Computed values

With GGA-PBEsol, we obtain for O₅PW (space group C2/c) a formation energy of -2.15 eV per atom.